With r2SCAN, we obtain for tetragonal Ag4PdY5 in P4/mmm an elastic constant (C11) of 114 GPa, an elastic constant (C12) of 56.8 GPa, an elastic constant (C13) of 59.4 GPa, an elastic constant (C33) of 110 GPa, an elastic constant (C44) of 31.6 GPa and an elastic constant (C66) of 32.7 GPa.
With HSE06, we obtain for Ru on Al's site in alpha-Al2O3 in R-3c (remark: further charges may be stable) a zero phonon line (hole capture at charge -1) of 4.38 eV, a relaxation energy (hole capture at charge -1) of 1.08 eV, a mean phonon energy (hole capture at charge -1) of 91 meV, a lower bound on the Huang Rhys factor (hole capture at charge -1) of 11.8, a classical barrier to nonradiative capture (hole capture at charge -1) of 2.52 eV and an emission peak if radiative (hole capture at charge -1) of 3.30 eV.
Calculations on monoclinic NpRb3O4 in P2/c with r2SCAN yield a site moments (Np) of 1.78 μB.
Calculations on CB electrons in chalcopyrite SnMgSb2 with r2SCAN with spin–orbit coupling (remark: The undoped crystal's own electrons and holes change the coefficient by 10 μV/K or more up to 10¹⁸ per cm³ at 900 K, and the second set's often at heavier doping and lower temperature too. Those values hang on the gap, and on giving electrons and holes the same relaxation time. r2SCAN usually makes a gap too narrow. HSE06 gives these bands a gap of 0.85 eV) yield a Seebeck coefficient at 600 K (doping 1e+18 per cm³) of -510 μV/K, a Seebeck coefficient at 600 K (doping 1e+19 per cm³) of -332 μV/K, a Seebeck coefficient at 600 K (doping 1e+20 per cm³) of -192 μV/K and a Seebeck coefficient at 600 K (doping 1e+21 per cm³) of -82 μV/K.
With r2SCAN, we obtain for tetragonal GdEu2SbO6 in I4/m a distance to the next valence band of its spin of 0.00 eV.
With r2SCAN, we obtain for trigonal PdFrIO6 in P312 an electrons per atom (filled shells, Pd 4d) of 7.9, a band centre from the valence band top (filled shells, Pd 4d) of -3.41 eV, an electrons per atom (filled shells, I 5p) of 1.5, a band centre from the valence band top (filled shells, I 5p) of -6.22 eV, an electrons per atom (filled shells, O 2p) of 4.9 and a band centre from the valence band top (filled shells, O 2p) of -2.71 eV.
Calculations on tetragonal AgYTe2 in P-421m with r2SCAN (remark: signs depend on the cell's orientation) yield a second-harmonic coefficient (d14) of -0.88 pm/V.
With r2SCAN, we obtain for rhombohedral RhCuF6 in R-3 an isochoric specific heat at 298 K of 0.580 J/(g K).